{"formula": "sodium bromide", "sg": "Pm-3m", "xc": "revPBE", "volume of the unit cell [Å³]": 54.87, "number of atoms in the cell": 2}
{"formula": "CsZnSb2", "sg": "I4/mmm", "xc": "r²SCAN+rVV10", "volume of the unit cell [Å³]": 539.8, "number of atoms in the cell": 16, "volume per atom [Å³]": 33.74}
{"formula": "La5Sb2Te2", "sg": "Cmce", "xc": "r²SCAN+rVV10", "volume of the unit cell [Å³]": 1175, "number of atoms in the cell": 36}
{"formula": "AuGe4", "sg": "Ccce", "xc": "r2SCAN meta-GGA", "volume of the unit cell (20 atoms) [Å³]": 381.2, "volume per atom [Å³]": 19.06}
{"formula": "La2NiFeSi4", "sg": "Amm2", "xc": "N12", "volume of the unit cell (16 atoms) [Å³]": 273.7, "volume per atom [Å³]": 17.11}
{"formula": "PdSe2", "sg": "Pa-3", "xc": "PET-MAD-S 1.6 (machine-learned potential)", "volume of the unit cell [Å³]": 245.8, "number of atoms in the cell": 12}
{"formula": "Ga2LuInO6", "sg": "R3", "xc": "SevenNet-l3i5 (machine-learned potential)", "volume of the unit cell (hexagonal axes, Z = 3) [Å³]": 363.4}
{"formula": "SnGeSi6", "sg": "R3m", "xc": "PET-MAD-S 1.6 (machine-learned potential)", "volume of the unit cell (hexagonal axes) [Å³]": 530.0, "number of formula units Z": 3}
{"formula": "TiCu3Zn", "sg": "Cmcm", "xc": "r2SCAN meta-GGA", "volume of the unit cell [Å³]": 255.2, "number of formula units Z": 4}
{"formula": "Ca3Lu2Ge3", "sg": "P63/mcm", "xc": "r2SCAN meta-GGA", "volume of the unit cell (Z = 2) [Å³]": 410.7}
{"formula": "ScAu2FeO4", "sg": "C2/m", "xc": "SevenNet-0 (machine-learned potential)", "volume of the unit cell [Å³]": 217.8, "number of atoms in the cell": 16, "volume per atom [Å³]": 13.61}
{"formula": "LaScCu2O4", "sg": "P-3m1", "xc": "r2SCAN meta-GGA", "volume of the unit cell [Å³]": 124.0, "number of atoms in the cell": 8, "volume per atom [Å³]": 15.49}
{"formula": "AuGaSe2", "sg": "P-4m2", "xc": "rev-vdW-DF2", "volume of the unit cell (4 atoms) [Å³]": 101.9}
{"formula": "La2RuAg", "sg": "P4/mmm", "xc": "r2SCAN meta-GGA", "volume of the unit cell [Å³]": 99.84, "number of atoms in the cell": 4, "volume per atom [Å³]": 24.96}
{"formula": "L12 AuCu3", "xc": "MACE-MPA-0 (machine-learned potential)", "volume of the unit cell (Z = 1) [Å³]": 54.39}
{"formula": "Ta4C2SiGe", "sg": "P-6m2", "xc": "HSE06 hybrid DFT", "volume of the unit cell (8 atoms) [Å³]": 110.9}